{"formula": "cubic Na2S", "xc": "mBJ", "remark": "doubtful", "hole effective mass (harmonic mean over directions) [m_0]": 1.931}
{"formula": "orthorhombic Br1 Cl1 Cs1 I1 Sn1", "sg": "Pmmm", "case": "1 + 1 superlattice", "xc": "AM05", "hole effective mass (harmonic mean over directions) [m_0]": 0.388}
{"formula": "A-type Y2O3", "xc": "DFT (PBE)", "remark": "doubtful", "hole effective mass (harmonic mean over directions) [m_0]": 0.907}
{"formula": "BN", "sg": "F-43m", "case": "+2% biaxial strain in the (110) plane", "xc": "PBE+D3", "hole effective mass (harmonic mean over directions) [m_0]": 0.541, "energy difference ΔE with respect to the unstrained lattice [meV per atom]": 13.98, "average in-plane stress (tensile positive) [GPa]": 18.71}
{"formula": "trigonal Be1 S2 Zn1", "sg": "P3m1", "xc": "DFT (PBEsol)", "hole effective mass (harmonic mean over directions) [m_0]": 0.548, "isotropic shear modulus μ (Hill approximation) [GPa]": 44.36, "Hill Young's modulus EH [GPa]": 113.4, "elastic constant C11 [GPa]": 141.9, "elastic constant C12 [GPa]": 56.74}
{"formula": "orthorhombic H2 O4 Se1", "sg": "P212121", "xc": "DFT (LDA)", "remark": "doubtful", "hole effective mass (harmonic mean over directions) [m_0]": 4.411}
{"formula": "ScB3N4", "sg": "P-43m", "xc": "DFT (PBEsol)", "hole effective mass (harmonic mean over directions) [m_0]": 1.589}
{"formula": "trigonal Ga1 N2 Y1", "sg": "P3m1", "xc": "DFT (PBE)", "remark": "doubtful", "hole effective mass (harmonic mean over directions) [m_0]": 1.631}
{"formula": "zinc-blende BP", "sg": "F-43m", "case": "-3% biaxial strain in the (111) plane", "xc": "GFN1-xTB (tight binding)", "hole effective mass (harmonic mean over directions) [m_0]": 0.254, "energy difference ΔE with respect to the unstrained lattice [meV per atom]": 29.83, "average in-plane stress (tensile positive) [GPa]": -14.06}
{"formula": "rhombohedral ordered Sc0.8In0.2N", "sg": "R-3m", "xc": "LAK", "hole effective mass (harmonic mean over directions) [m_0]": 0.417}
{"formula": "orthorhombic Nb1 O4 Sc1", "sg": "Cmmm", "case": "+3.6% shear strain between [100] and [001]", "xc": "SCAN", "hole effective mass (harmonic mean over directions) [m_0]": 2.042, "energy difference ΔE with respect to the unstrained lattice [meV per atom]": 6.465, "shear stress component [GPa]": 4.847}
{"formula": "cubic Ba1 O1", "sg": "Fm-3m", "case": "on the lattice of SrO", "xc": "DFT (LDA)", "hole effective mass (harmonic mean over directions) [m_0]": 0.743}
{"formula": "zinc-blende BeS", "case": "+2.4% uniaxial strain along [111]", "xc": "DFT (PBEsol)", "hole effective mass (harmonic mean over directions) [m_0]": 0.459, "energy difference ΔE with respect to the unstrained lattice [meV per atom]": 4.491, "uniaxial stress (tension positive) [GPa]": 4.436}
{"formula": "rhombohedral B1 Ga1 P2", "sg": "R3m", "xc": "LDA (VWN)", "remark": "doubtful: the gap is so narrow that the bands may be inverted", "hole effective mass (harmonic mean over directions) [m_0]": 0.259}
{"formula": "trigonal Al1 N2 Y1", "sg": "P3m1", "case": "+1% biaxial strain in the (0001) plane", "xc": "DFT (LDA)", "hole effective mass (harmonic mean over directions) [m_0]": 2.603, "energy difference ΔE with respect to the unstrained lattice [meV per atom]": 1.313, "average in-plane stress (tensile positive) [GPa]": 1.598}
{"formula": "HgTiO3", "sg": "R-3c", "case": "+2% uniaxial strain along [1-100]", "xc": "DFT (PBEsol)", "remark": "doubtful", "hole effective mass (harmonic mean over directions) [m_0]": 3.889}
{"formula": "tetragonal B1 P1 S4", "sg": "I-4", "xc": "DFT (PBEsol)", "hole effective mass (harmonic mean over directions) [m_0]": 0.539, "isotropic shear modulus μ (Hill approximation) [GPa]": 28.18, "Hill Young's modulus EH [GPa]": 68.10, "elastic constant C11 [GPa]": 77.95, "elastic constant C12 [GPa]": -2.49}
{"formula": "wurtzite SiGe", "sg": "P63mc", "case": "-0.8% biaxial strain in the (0001) plane", "xc": "GFN1-xTB (tight binding)", "hole effective mass (harmonic mean over directions) [m_0]": 0.273, "energy difference ΔE with respect to the unstrained lattice [meV per atom]": 1.565, "average in-plane stress (tensile positive) [GPa]": -1.368}
{"formula": "KTaO3", "sg": "Pm-3m", "case": "at 15 GPa", "xc": "DFT (PBEsol)", "remark": "doubtful", "hole effective mass (harmonic mean over directions) [m_0]": 1.375}
{"formula": "FeSi-type OsSi", "sg": "P213", "xc": "DFT (PBEsol)", "hole effective mass (harmonic mean over directions) [m_0]": 1.847, "isotropic shear modulus μ (Hill approximation) [GPa]": 83.76, "Hill Young's modulus EH [GPa]": 224.4, "elastic constant C11 [GPa]": 274.8, "elastic constant C12 [GPa]": 212.8}
{"formula": "trigonal C2 Si1 Ti1", "sg": "P3m1", "case": "+2.25% uniaxial strain along [11-20], other dimensions held", "xc": "DFT (PBEsol)", "hole effective mass (harmonic mean over directions) [m_0]": 0.347, "energy difference ΔE with respect to the unstrained lattice [meV per atom]": 5.800, "uniaxial stress (tension positive) [GPa]": 7.344}
{"formula": "beta-SiC", "case": "-2.4% biaxial strain in the (001) plane", "expt.": "unstrained SiC (3C, F-43m): hole mass = 0.45 m_e", "xc": "GFN1-xTB (tight binding)", "remark": "doubtful", "hole effective mass (harmonic mean over directions) [m_0]": 0.746}
{"formula": "AlSb", "sg": "F-43m", "case": "+2.25% uniaxial strain along [111]", "expt.": "unstrained AlSb (F-43m): hole mass = 0.39 m_e", "xc": "PBE+D3(BJ)", "hole effective mass (harmonic mean over directions) [m_0]": 0.178}
{"formula": "thortveitite-type In2Si2O7", "case": "+3% biaxial strain in the (100) plane, other dimensions held", "xc": "DFT (LDA)", "remark": "doubtful", "hole effective mass (harmonic mean over directions) [m_0]": 2.023, "energy difference ΔE with respect to the unstrained lattice [meV per atom]": 22.38}